monoclinic Cs2BaI4 (Cc) by PBEsol, harmonic → ratio of the lowest phonon gap's upper edge to its lower (1 if there is no gap) by PBEsol 1, zero-point energy by PBEsol 10.7 meV per atom, vibrational entropy at 298 K by PBEsol 414.4 J/(mol K), harmonic heat capacity at 298 K by PBEsol 173.6 J/(mol K)
BaAu2Si2 (I4/mmm), element: Au by PBEsol, harmonic → ratio of the lowest phonon gap's upper edge to its lower (1 if there is no gap) by PBEsol 1.74, zero-point energy by PBEsol 27.2 meV per atom, vibrational entropy at 298 K by PBEsol 196.0 J/(mol K), mean frequency of Au's vibrations by PBEsol 81 cm⁻¹, mean force constant of Au by PBEsol 101 N/m, root-mean-square displacement of Au along one axis at 0 K by PBEsol 0.0356 Å
tetragonal MgRu2P2 (I4/mmm), element: Mg by PBEsol, harmonic → ratio of the lowest phonon gap's upper edge to its lower (1 if there is no gap) by PBEsol 1.26, zero-point energy by PBEsol 46.7 meV per atom, vibrational entropy at 298 K by PBEsol 123.5 J/(mol K), harmonic heat capacity at 298 K by PBEsol 109.0 J/(mol K), mean frequency of Mg's vibrations by PBEsol 169 cm⁻¹, root-mean-square displacement of Mg along one axis at 298 K by PBEsol 0.109 Å
ThBeSn (P63/mmc), element: Sn by PBEsol, harmonic → ratio of the lowest phonon gap's upper edge to its lower (1 if there is no gap) by PBEsol 1.13, zero-point energy by PBEsol 39.6 meV per atom, vibrational entropy at 298 K by PBEsol 96.9 J/(mol K), harmonic heat capacity at 298 K by PBEsol 66.3 J/(mol K), mean frequency of Sn's vibrations by PBEsol 139 cm⁻¹, root-mean-square displacement of Sn along one axis at 298 K by PBEsol 0.071 Å
hexagonal YPdP (P63/mmc), at: A by PBEsol, harmonic → ratio of the lowest phonon gap's upper edge to its lower (1 if there is no gap) by PBEsol 1.51, zero-point energy by PBEsol 31.9 meV per atom, vibrational entropy at 298 K by PBEsol 102.3 J/(mol K), lowest phonon at A (negative if imaginary) by PBEsol 57 cm⁻¹
orthorhombic Ba2YInSe5 (Cmc21) by PBEsol, harmonic → ratio of the lowest phonon gap's upper edge to its lower (1 if there is no gap) by PBEsol 1.06, zero-point energy by PBEsol 21.8 meV per atom, vibrational entropy at 298 K by PBEsol 380.7 J/(mol K)
beta-brass (CuZn) (Pm-3m), element: Zn by PBEsol, harmonic → ratio of the lowest phonon gap's upper edge to its lower (1 if there is no gap) by PBEsol 1, zero-point energy by PBEsol 27.6 meV per atom, vibrational entropy at 298 K by PBEsol 73.0 J/(mol K), harmonic heat capacity at 298 K by PBEsol 47.6 J/(mol K), mean frequency of Zn's vibrations by PBEsol 155 cm⁻¹, root-mean-square displacement of Zn along one axis at 298 K by PBEsol 0.111 Å [lab value: heat capacity = 49.2 J/(mol K) (298 K)]
NaLi3F4 (R-3m) by PBEsol, harmonic → ratio of the lowest phonon gap's upper edge to its lower (1 if there is no gap) by PBEsol 1, zero-point energy by PBEsol 53.0 meV per atom, vibrational entropy at 298 K by PBEsol 165.6 J/(mol K), harmonic heat capacity at 298 K by PBEsol 168.8 J/(mol K)